Simulation summary

formula; symmetry; system; method; remark; calculated band gap [eV]; expt.
Al6C3N2; R-3m, no. 166; -; GW (G₀W₀@HSE06); -; 1.04; -
fcc Rh; -; [110] axis strained uniaxially by -1%; PBEsol; -; 0.00; unstrained Rh (Fm-3m): band gap = 0 eV (a metal, no gap)
SrAgBi; I4_1md, no. 109; P = 4 GPa; PBEsol; -; 0.00; -
C18H15ClN2O2; P-1, no. 2; -; HSE06; -; 4.06; -
BaLa2ZnS5; I4/mcm; -; GW (G₀W₀@r2SCAN); -; 2.70; -
Ba2OSe; P4/nmm, no. 129; -; HSE06; -; 3.03; -
Sc3Ir2Cu; Cmmm, no. 65; -; r2SCAN; -; 0.00; -
wurtzite AlP; P63mc; at 2 GPa; DD-RSH-CAM; -; 2.73; AlP (F-43m) at ambient pressure: band gap = 2.49 eV (300 K, indirect)
KGa(PO4)F; Pna21; -; HSE06; -; 6.46; -
Au2CuSn; R3m; -1.5% biaxial strain in the (10-10) plane; r2SCAN+D3(BJ)-ATM; -; 0.00; -
CsCoBr3; C2/m, no. 12; -; HSE06; -; 3.89; -
Mg2V3O8; C2/m, no. 12; -; HSE06; -; 2.30; -
Al2O3; P63/mmc; -; BLYP; -; 4.18; Al2O3 (α, R-3c): band gap = 8.8 eV (direct)
GaNbO4; P2/c; (010) surface, 5.6 Å film; HISS+SOC; doubtful: the cells may differ in a second way, such as a distortion that only some of them made, so their differences needn't come from the stated change; 6.17; -
ScNiCuIn; F-43m; -; r2SCAN; -; 0.00; -
Cu7Al; R-3m, no. 166; (11-20) surface plane, 5.2 Å thick layer; HSE06; -; 0.00; -
Cs2BeO2; C2/m, no. 12; -; HSE06; -; 3.83; -
C2H8N2O3Pt; P2_12_12_1, no. 19; -; r2SCAN+rVV10; -; 3.62; -
BaAg2SnSe4; P-42c, no. 112; -; HSE12s; doubtful: the cell's symmetry or starting geometry may have kept it from a lower structure; 0.00; BaAg2SnSe4 (orthorhombic, I222): band gap = 1.42 eV
CuSe3Br; Pmna, no. 53; -; r2SCAN+rVV10; -; 1.08; CuSe3Br (phase not stated): optical gap = 2.0 eV (single crystal, 298 K, approximate value, spectral reflectance)
FeTaO4; P2/c, no. 13; -; r2SCAN+U+rVV10; -; 2.64; -
Hf4Rh3Zn; I4/mmm; (100) surface, 6.9 Å film; HSE06; -; 0.00; -
Hf4CoNi3Ge4; I-42m, no. 121; under biaxial strain of +2% in the (001) plane, other dimensions fixed; PBEsol; -; 0.00; -
Sc3ReSi3; P2_1/c, no. 14; -; r2SCAN; -; 0.00; -
GaVSe3; Pnma, no. 62; -; HSE06; -; 0.98; -
CTe2; I-42d, no. 122; spin-unpolarized; r2SCAN+rVV10; -; 0.00; -
SnZr3S4Se4; P3m1, no. 156; -; GFN1-xTB (tight binding); doubtful: it relaxed to a cell whose proportions differ from the given one's by over 8%; 0.14; -
GaB5N3P3; Cm; -; r2SCAN; -; 0.00; -
Tl2InVBr6; P-1, no. 2; -; HSE06; -; 1.51; -
Mo2Nb3N5; P-6m2, no. 187; -; r2SCAN; -; 0.00; -
BaFe2AmO5; P4/mmm; -; HSE06; -; 0.20; -
CuAu-ordered CuAlSe2; P-4m2, no. 115; -; r2SCAN+rVV10; -; 1.53; CuAlSe2 (chalcopyrite, I-42d): band gap = 2.67 eV